First-principles data

Within GGA-PBE, YInAlN3 (space group Imm2) is found to have a unit cell volume (12 atoms) of 146.5 Å³.

C8H4N2S2 (space group P21/c) was studied in r²SCAN+rVV10, where its unit cell volume equals 359.8 Å³ and its number of atoms in the cell equals 32.

Within GGA-PBEsol, cubic double perovskite Sr2CrNbO6 (remark: not the ground state) is found to have a unit cell volume of 482.1 Å³ and a number of atoms in the cell of 40.

β-SrCN2 (space group R-3m) was studied in optB88-vdW, where its unit cell volume (hexagonal axes) equals 208.4 Å³ and its number of formula units Z equals 3.